Simulation summary

compound & space group & method & result \\
\hline
TlP$_2$ON$_3$ & Ima2, no. 46 & DFT (r2SCAN) & cell volume V (Z = 4) 378.6 Å³ \\
Hf$_3$CuBe$_2$Ge$_3$ & P-62m, no. 189 & DFT (r2SCAN) & cell volume V (Z = 1) 137.2 Å³; volume per atom 15.24 Å³ \\